First-principles data

When BaSrIn2Cl6 (R3) is calculated with r2SCAN+rVV10, the conduction-band effective mass is 1.30 m_e.
We ran r2SCAN+rVV10 on the lanthanum gallium telluride La2GaTe (Cmcm) and found that its K_0 is 57 GPa.
We ran DFT (r2SCAN) on BaAg5Al7 intermetallic (Imm2) (remark: metallic, and in good metals electrons carry most of the heat) and found that its B/G ratio is 1.64, its v_l is 4.91 km/s, its transverse wave speed c_T is 2.85 km/s, its average acoustic velocity is 3.16 km/s, its Debye temperature θ_D is 354 K and its amorphous limit of the lattice thermal conductivity is 0.84 W m⁻¹ K⁻¹.
We ran hybrid DFT (HSE06) on C2CsO6Y (C2/c) and found that its calculated direct band gap is 6.15 eV and its calculated electronic band gap E_g with SOC included is 6.15 eV.
We ran DFT-LDA on CoNi2 (I4/mmm) (+0.5% biaxial strain in the (001) plane) and found that its average DOS within approximately ±0.2 eV of the Fermi level is 1.034 states/eV per atom, its mean Fermi velocity ⟨v_F⟩ is 3.293 10⁵ m/s, its spin polarization near the Fermi level is -69.61 % and its max. atomic spin moment m_s is 1.776 Bohr magnetons.
When Cr2O14P4Ra (P-1) is calculated with r2SCAN+U, the density of states effective mass for electrons is 7.9 m_e, the N_c at 300 K is 5.5e+20 per cm³, the energy distance to the next-lowest conduction band with the same spin orientation is 0.05 eV, the effective mass of holes is 12 m_e, the density of states effective mass of holes is 14 m_e and the hole effective density of states (Nv) at 300 K is 1.2e+21 per cm³.
When the magnesium titanium nitride MgTi3N (Pm-3m) is calculated with DFT (r2SCAN), the 450 nm reflectance is 44 %, the 550 nm reflectance is 57 %, the 633 nm reflectance is 54 % and the 650 nm reflectance is 52 %.
When the potassium sodium chloride K5NaCl6 (C2/m) is calculated with r2SCAN+rVV10, the ΔE_hull is 14 meV per atom, the atomisation energy per atom is 3.39 eV per atom and the crystal density is 2.07 g/cm3.